* LaAcTc2O10 in P-4m2: r²SCAN with independent particles and HSE06's gap, at 589 nm birefringence Δn at 589 nm for a photon energy below the direct gap 0.190, refractive index n at 589 nm (below the direct band gap) 2.22